Q: What does G0W0@r²SCAN give for SrK2Br3Cl (C2)?
A: The calculated E_g,dir − E_g (G0W0, no excitonic effects) is 0.08 eV.

Q: What does G0W0@r²SCAN give for antiperovskite Li3HSe?
A: The calculated E_g,dir − E_g (G0W0, no excitonic effects) is 0.56 eV.